Simulation summary

[LDA] Cu2 Ni1 Pt1 (P4/mmm, No. 123): unit cell volume = 46.98 Å³, number of atoms in the cell = 4
[r²SCAN] Al3 C4 Sc1 Si1 (P3m1, No. 156): unit cell volume (9 atoms) = 101.8 Å³, volume per atom = 11.31 Å³
[GGA-PBEsol] Cl1 I1 Pb1 (P4/nmm, No. 129): unit cell volume = 177.2 Å³, number of atoms in the cell = 6
[r2SCAN+rVV10] tungsten oxydichloride (WOCl₂) (P6₃/m, No. 176): unit cell volume (24 atoms) = 587.5 Å³, volume per atom = 24.48 Å³
[r2SCAN+rVV10] Ba1 O12 Rb4 U3 (R3̄m, No. 166): unit cell volume (hexagonal axes, 60 atoms) = 1045 Å³
[r²SCAN] Be1 Ni1 Si1 (P4/nmm, No. 129): unit cell volume = 70.80 Å³, number of atoms in the cell = 6
[SevenNet-l3i5 (machine-learned potential)] scandium niobate (ScNbO₄) (P2₁, No. 4): unit cell volume (12 atoms) = 135.7 Å³
[r2SCAN+D4] C3 Cl2 Lu2 (I4/mmm, No. 139): unit cell volume (14 atoms) = 269.4 Å³
[r2SCAN+D4] Ba1 O8 Se1 V2 (Pnma, No. 62): unit cell volume = 668.6 Å³, number of atoms in the cell = 48, volume per atom = 13.93 Å³
[GGA-PBEsol] Co1 Mn1 Ni2 (Pmmm, No. 47): unit cell volume (Z = 1) = 42.63 Å³
[PET-OMat-S (machine-learned potential)] zinc indium telluride (ZnIn₂Te₄) (I4̄, No. 82): unit cell volume = 494.2 Å³, number of atoms in the cell = 14
[r²SCAN] As1 Au1 Te1 (P2₁/c, No. 14): unit cell volume (12 atoms) = 322.2 Å³
[r²SCAN] Mn2 Pt3 Sb3 Zr1 (Imm2, No. 44): unit cell volume (Z = 2) = 375.1 Å³
[r²SCAN] LaSbO3 (P21/m): unit cell volume = 161.3 Å³, number of atoms in the cell = 10, volume per atom = 16.13 Å³
[r2SCAN+rVV10] Sr2Bi2Se5 (P-3m1): unit cell volume = 267.5 Å³, number of formula units Z = 1
[PET-OMat-S (machine-learned potential)] Ce3 Ga1 (Pm3̄m, No. 221): unit cell volume (4 atoms) = 100.8 Å³
[r²SCAN] Cl1 Ga1 O3 Sr2 (P4/nmm, No. 129): unit cell volume (Z = 2) = 219.1 Å³
[r²SCAN] Au2 Ca2 Sn1 (C2/c, No. 15): unit cell volume = 484.6 Å³, number of formula units Z = 4
[GFN1-xTB (tight binding)] C3 Ge4 Si1 (I4̄2m, No. 121): unit cell volume = 241.7 Å³, number of atoms in the cell = 16, volume per atom = 15.10 Å³
[r²SCAN] Cd1 Mg1 Se6 Zn4 (Pmm2, No. 25): unit cell volume (Z = 1) = 291.1 Å³, volume per atom = 24.26 Å³
[GGA-PBE] magnesium niobate (MgNb₂O₆) (P4̄2₁m, No. 113): unit cell volume = 212.3 Å³, number of atoms in the cell = 18
[r2SCAN+rVV10] Se1 Ta1 (I4/mmm, No. 139): unit cell volume (Z = 4) = 169.7 Å³
[r2SCAN+U] Ba3 Cd1 Fe4 O32 S8 (P1, No. 1): unit cell volume = 649.4 Å³, number of atoms in the cell = 48
[r2SCAN+rVV10] cesium aluminum chloride (CsAlCl₄) (I4̄, No. 82): unit cell volume (12 atoms) = 350.6 Å³
[r²SCAN] Ca1 O8 P2 Sn1 (P3̄, No. 147): unit cell volume = 146.0 Å³, number of formula units Z = 1
[PET-OMAD-S (machine-learned potential)] Ir1 Ru3 (P6₃/mmc, No. 194): unit cell volume (8 atoms) = 107.8 Å³
[GGA-PBEsol] K1 Sc1 Se1 Te1 (R3m, No. 160): unit cell volume (hexagonal axes) = 337.7 Å³, number of atoms in the cell = 12
[MACE-MPA-0 (machine-learned potential)] ZrHfS4 (R-3m): unit cell volume (hexagonal axes, 18 atoms) = 330.2 Å³
[PET-OMat-S+D3(BJ) (machine-learned potential)] InGaSeS (P3m1): unit cell volume = 203.0 Å³, number of formula units Z = 2, volume per atom = 25.37 Å³
[HSE] Ga3 Ge2 O14 Sr3 Ta1 (P321, No. 150): unit cell volume = 314.1 Å³, number of atoms in the cell = 23, volume per atom = 13.65 Å³
[PET-OMat-S (machine-learned potential)] Mn3 Pd1 (P6̄m2, No. 187): unit cell volume = 49.14 Å³, number of formula units Z = 1, volume per atom = 12.28 Å³
[GGA-PBE] Mg1 Te2 Zn1 (P3m1, No. 156): unit cell volume = 383.7 Å³, number of formula units Z = 3